DFT results

compound; symmetry; functional; superconducting temperature by isotropic Eliashberg theory in r2SCAN, with any correction for spin-orbit coupling [K]
delta′-Ti2N; I41/amd, no. 141; isotropic Eliashberg theory in r²SCAN; 0.0